First-principles data

* SrInAlGe2 (P3m1): HISS unit cell volume 124.2 Å³, number of atoms in the cell 5
* CrFe2Al (F-43m): DFT (LDA) (remark: doubtful) unit cell volume (Z = 4) 177.4 Å³, volume per atom 11.08 Å³
* Na3Sb(AsF6)2F6 (R-3): DFT (r2SCAN) unit cell volume (hexagonal axes) 992.9 Å³, number of atoms in the cell 72, volume per atom 13.79 Å³
* W2TeCl5 (C2/m): r²SCAN+rVV10 unit-cell volume 817.9 Å³, number of atoms in the cell 32
* NaCa2BiCl8 (P2/m): r²SCAN+rVV10 volume of the unit cell (Z = 1) 330.0 Å³, volume per atom 27.50 Å³
* hexagonal Pd2Si: r²SCAN-L conventional cell volume 129.7 Å³, number of atoms in the cell 9, volume per atom 14.41 Å³
* Sr4In3Al (Pmm2): DFT (LDA) conventional cell volume 252.5 Å³, number of formula units Z 1
* SrInF6 (Fm-3m): DFT-PBEsol unit-cell volume 713.1 Å³, number of formula units Z 4
* Mo2Co2Al (Immm): SevenNet-0 (machine-learned potential) unit cell volume 136.8 Å³, number of formula units Z 2, volume per atom 13.68 Å³
* Ga3BN4 (P6_3mc): DFT (r2SCAN) cell volume V 157.4 Å³, number of formula units Z 2
* Pt8Ge5As3Se8 (P1): DFT (r2SCAN) unit-cell volume 452.6 Å³, number of formula units Z 1
* Ni5Zn (Cmmm): DFT (r2SCAN) cell volume (Z = 2) 130.1 Å³
* CdHgZnS3 (C2): DFT-PBEsol volume of the conventional unit cell (Z = 4) 487.7 Å³
* CoPt3 (P4/nmm): hybrid DFT (HSE06) (remark: doubtful: it relaxed to a cell whose proportions differ from the given one's by over 8%) volume of the conventional unit cell (Z = 2) 115.6 Å³, volume per atom 14.46 Å³
* BaFe2PBi (I4mm): DFT-PBEsol unit cell volume (10 atoms) 206.9 Å³
* TaWCoRu5 (Immm): DFT (r2SCAN) cell volume V 222.0 Å³, number of formula units Z 2
* Al3GaN2As2 (Amm2): hybrid DFT (HSE06) volume of the conventional unit cell 253.1 Å³, number of formula units Z 2, volume per atom 15.82 Å³
* HfSiTe3 (R-3): vdW-DF3-opt2 cell volume V (hexagonal axes) 865.2 Å³, number of atoms in the cell 30
* AcNbO4 (Cmc2_1): DFT (r2SCAN) unit cell volume 341.3 Å³, number of atoms in the cell 24, volume per atom 14.22 Å³
* Sr2Zn3 (Immm): DFT (r2SCAN) conventional cell volume 263.2 Å³, number of formula units Z 2, volume per atom 26.32 Å³
* LiTi2O4 (Imm2): DFT-PBEsol cell volume (14 atoms) 137.1 Å³
* KRb2Au3Sb2 (R-3m): PET-MAD-S 1.6 (machine-learned potential) unit cell volume (hexagonal axes) 784.6 Å³, number of formula units Z 3, volume per atom 32.69 Å³
* Mo3Cu (Cmmm): MACE-MPA-0 (machine-learned potential) unit cell volume (8 atoms) 120.9 Å³
* spinel ZnCo2S4: PET-MAD-S 1.6+D3(BJ) (machine-learned potential) unit cell volume (Z = 8) 863.4 Å³